* CaZnZr2N4 (Cmcm), at 300 K: r2SCAN lattice thermal conductivity 2.9 W/(m K), isotopically pure lattice thermal conductivity 2.9 W/(m K), lattice thermal conductivity in 100 nm grains 2.5 W/(m K), lattice thermal diffusivity 1.1 mm²/s, isochoric heat capacity 2.57 MJ/(m³ K), heat capacity weighted anharmonic linewidth percent of frequency 5.0
* Y3ScS6 (P21/m), at 600 K: r2SCAN lattice thermal conductivity (a) 1.6 W/(m K), lattice thermal conductivity (b) 2.3 W/(m K), lattice thermal conductivity (c) 1.6 W/(m K)
* Li2NaO4P (#62), at a temperature of 600 K: r2SCAN lattice thermal conductivity 2.4 W/(m K), isotopically pure lattice thermal conductivity 2.5 W/(m K), lattice thermal conductivity in 100 nm grains 2.2 W/(m K), lattice thermal diffusivity 0.70 mm²/s, isochoric heat capacity 3.49 MJ/(m³ K), heat capacity weighted anharmonic linewidth percent of frequency 6.3
* LuBiO4 (C2/c), at 300 K: r2SCAN lattice thermal conductivity (a) 4.7 W/(m K), lattice thermal conductivity (b) 2.9 W/(m K), lattice thermal conductivity (c) 4.2 W/(m K)
* CaMg3O12Si4 (#5), at a temperature of 300 K: r2SCAN lattice thermal conductivity (a) 4.9 W/(m K), lattice thermal conductivity (b) 4.1 W/(m K), lattice thermal conductivity (c) 8.3 W/(m K)
* MgSb (#61), at a temperature of 300 K: r2SCAN+rVV10 lattice thermal conductivity 2.9 W/(m K), isotopically pure lattice thermal conductivity 2.9 W/(m K), lattice thermal conductivity in 100 nm grains 1.7 W/(m K), lattice thermal diffusivity 2.1 mm²/s, isochoric heat capacity 1.39 MJ/(m³ K), heat capacity weighted anharmonic linewidth percent of frequency 1.8
* 2-manganese tetraphosphide, at a temperature of 600 K: r2SCAN lattice thermal conductivity 26 W/(m K), isotopically pure lattice thermal conductivity 26 W/(m K), lattice thermal conductivity in 100 nm grains 17 W/(m K), lattice thermal diffusivity 9.5 mm²/s, isochoric heat capacity 2.69 MJ/(m³ K), heat capacity weighted anharmonic linewidth percent of frequency 0.45
* orthorhombic antiperovskite AsCa3N, at a temperature of 300 K: r2SCAN lattice thermal conductivity (a) 2.5 W/(m K), lattice thermal conductivity (b) 2.3 W/(m K), lattice thermal conductivity (c) 2.4 W/(m K)
* SSc2Si (#166), at a temperature of 600 K: r2SCAN (remark: metallic, and in good metals electrons carry most of the heat; the lattice part leaves out scattering by electrons, so may be too high) lattice thermal conductivity (a) 7.0 W/(m K), lattice thermal conductivity (b) 7.0 W/(m K), lattice thermal conductivity (c) 7.2 W/(m K)
* cesium tetrathiotungstate (#62), at a temperature of 300 K: r2SCAN+rVV10 lattice thermal conductivity (a) 0.40 W/(m K), lattice thermal conductivity (b) 0.58 W/(m K), lattice thermal conductivity (c) 0.37 W/(m K)
* B2Ba3S6 (#15), at a temperature of 600 K: r2SCAN+rVV10 lattice thermal conductivity (a) 1.0 W/(m K), lattice thermal conductivity (b) 0.93 W/(m K), lattice thermal conductivity (c) 0.83 W/(m K)
* titanium dibromide (#164), at a temperature of 300 K: r2SCAN+U+rVV10 lattice thermal conductivity (a) 7.6 W/(m K), lattice thermal conductivity (b) 7.6 W/(m K), lattice thermal conductivity (c) 1.1 W/(m K)